DFT results

PBEsol+DMFT run on monoclinic HfTi5Sn2O in Cm finished: electronic heat capacity coefficient γ = 27.972 mJ/(mol K²)